Simulation summary

monoclinic LaTh₂PuS₄ [P2/m] / r²SCAN / first-neighbor distance r(Pu–S): 2.85 angstrom / first-neighbor distance r(Th–S): 2.85 angstrom / first-neighbor distance r(La–S): 2.90 angstrom
Sc3ZrPd2 [P4/mmm] / r²SCAN / first-neighbor distance r(Sc–Pd): 2.83 angstrom / first-neighbor distance r(Sc–Zr): 3.19 angstrom
MnFePt3 [C2/c] / r²SCAN / first-neighbor distance r(Fe–Pt): 2.62 angstrom / first-neighbor distance r(Mn–Pt): 2.64 angstrom
hexagonal NaCe₃GeS₇ [P6₃] / r²SCAN / first-neighbor distance r(Ge–S): 2.19 angstrom / first-neighbor distance r(Na–S): 2.75 angstrom / first-neighbor distance r(Ce–S): 2.91 angstrom
rhombohedral Rb₂Sn₂O₃ [R-3m] / r²SCAN / first-neighbor distance r(Sn–O): 2.05 angstrom / first-neighbor distance r(Rb–O): 3.06 angstrom
Co2In9 [P21/c] / r²SCAN / first-neighbor distance r(Co–In): 2.60 angstrom
rhombohedral Y₈Sn₃BiTe₄ [R-3m] / r²SCAN+rVV10 / first-neighbor distance r(Y–Sn): 3.03 angstrom / first-neighbor distance r(Y–Bi): 3.09 angstrom / first-neighbor distance r(Y–Te): 3.13 angstrom
tetragonal Ni₂RuRh [I-4m2] / r²SCAN / first-neighbor distance r(Ni–Rh): 2.54 angstrom / first-neighbor distance r(Ni–Ru): 2.54 angstrom
trigonal ordered Sr₀.₅Ca₀.₅CuP [P-3m1] / r²SCAN / first-neighbor distance r(Cu–P): 2.34 angstrom / first-neighbor distance r(Ca–Cu): 3.04 angstrom / first-neighbor distance r(Sr–P): 3.18 angstrom
triclinic TlSn₂VBr₈ [P-1] / r²SCAN+U+rVV10 / first-neighbor distance r(V–Br): 2.51 angstrom / first-neighbor distance r(Sn–Br): 2.76 angstrom / first-neighbor distance r(Tl–Br): 3.27 angstrom
Ba4BiSn3O12 [Im-3m] / r²SCAN / first-neighbor distance r(Sn–O): 2.03 angstrom / first-neighbor distance r(Bi–O): 2.16 angstrom / first-neighbor distance r(Ba–O): 2.97 angstrom
trigonal EuNiSbH [P3m1] / r²SCAN / first-neighbor distance r(Ni–H): 1.54 angstrom / first-neighbor distance r(Eu–H): 2.51 angstrom / first-neighbor distance r(Ni–Sb): 2.51 angstrom
bixbyite Ga₂O₃ / r²SCAN / first-neighbor distance r(Ga–O): 1.93 angstrom
monoclinic ordered Ba₃AsSe₀.₅S₀.₅ [P2₁/c] / r²SCAN+rVV10 / first-neighbor distance r(Ba–S): 3.10 angstrom / first-neighbor distance r(Ba–Se): 3.19 angstrom / first-neighbor distance r(Ba–As): 3.33 angstrom
monoclinic Na₃La₂CeTe₆ [C2/m] / r²SCAN+rVV10 / first-neighbor distance r(Ce–Te): 3.20 angstrom / first-neighbor distance r(La–Te): 3.22 angstrom / first-neighbor distance r(Na–Te): 3.25 angstrom
triclinic C₁₈H₁₈BNO [P-1] / r²SCAN+rVV10 / first-neighbor distance r(C–H): 1.08 angstrom / shortest C–C distance: 1.33 angstrom / first-neighbor distance r(C–N): 1.34 angstrom / first-neighbor distance r(C–O): 1.34 angstrom / first-neighbor distance r(B–N): 1.58 angstrom
Cs2RbLaF6 [P21/c] / r²SCAN / first-neighbor distance r(La–F): 2.33 angstrom / first-neighbor distance r(Rb–F): 2.75 angstrom / first-neighbor distance r(Cs–F): 2.98 angstrom
hexagonal YFe₃Ge₂ [P6₃/mmc] / r²SCAN / first-neighbor distance r(Fe–Ge): 2.41 angstrom / shortest Fe–Fe distance: 2.50 angstrom / first-neighbor distance r(Y–Ge): 2.98 angstrom
orthorhombic Ca₃LaAu₂ [Pmc2₁] / r²SCAN / first-neighbor distance r(Ca–Au): 3.04 angstrom / first-neighbor distance r(La–Au): 3.13 angstrom
orthorhombic Cs₂RbSiF₇ [Cmmm] / r²SCAN / first-neighbor distance r(Si–F): 1.69 angstrom / first-neighbor distance r(Rb–F): 2.92 angstrom / first-neighbor distance r(Cs–F): 2.93 angstrom
cubic Cu₆NiGeS₈ [F-43m] / r²SCAN / first-neighbor distance r(Ni–S): 2.18 angstrom / first-neighbor distance r(Cu–S): 2.23 angstrom / first-neighbor distance r(Ge–S): 2.25 angstrom
hexagonal Hf₉Re₄Fe [P6₃/mmc] / r²SCAN / first-neighbor distance r(Hf–Fe): 2.54 angstrom / shortest Re–Re distance: 2.66 angstrom / first-neighbor distance r(Hf–Re): 2.87 angstrom
Th2C3 [I-43d] / r²SCAN / shortest C–C distance: 1.41 angstrom / first-neighbor distance r(Th–C): 2.58 angstrom
tetragonal Ti₄NiIr₃ [I4/mmm] / r²SCAN / first-neighbor distance r(Ti–Ir): 2.66 angstrom / first-neighbor distance r(Ti–Ni): 2.66 angstrom
monoclinic CoPtTe₄ [C2/m] / r²SCAN+rVV10 / first-neighbor distance r(Co–Te): 2.54 angstrom / first-neighbor distance r(Pt–Te): 2.67 angstrom
KHgP3O9 [P212121] / r²SCAN / first-neighbor distance r(P–O): 1.48 angstrom / first-neighbor distance r(Hg–O): 2.29 angstrom / first-neighbor distance r(K–O): 2.68 angstrom
monoclinic RbK₂NpF₆ [P2₁/c] / r²SCAN / first-neighbor distance r(Np–F): 2.30 angstrom / first-neighbor distance r(K–F): 2.60 angstrom / first-neighbor distance r(Rb–F): 2.68 angstrom
HfZr2PdCu2Al3 [Amm2] / r²SCAN / first-neighbor distance r(Cu–Al): 2.50 angstrom / first-neighbor distance r(Pd–Al): 2.59 angstrom / first-neighbor distance r(Hf–Pd): 2.75 angstrom / first-neighbor distance r(Zr–Pd): 2.79 angstrom
tetragonal La₂Pd₃CuAs₄ [P-4m2] / r²SCAN / first-neighbor distance r(Pd–As): 2.49 angstrom / first-neighbor distance r(Cu–As): 2.56 angstrom / first-neighbor distance r(La–Pd): 3.32 angstrom
orthorhombic ScPd₄Pt [Cmmm] / r²SCAN / shortest Pd–Pd distance: 2.76 angstrom / first-neighbor distance r(Sc–Pd): 2.77 angstrom / first-neighbor distance r(Pd–Pt): 2.79 angstrom
orthorhombic NaCuZrSeS₂ [Cmcm] / r²SCAN / first-neighbor distance r(Cu–S): 2.26 angstrom / first-neighbor distance r(Cu–Se): 2.43 angstrom / first-neighbor distance r(Zr–S): 2.58 angstrom / first-neighbor distance r(Na–S): 3.00 angstrom
orthorhombic V₃SnC [Cmcm] / r²SCAN / first-neighbor distance r(V–C): 2.02 angstrom / first-neighbor distance r(V–Sn): 2.77 angstrom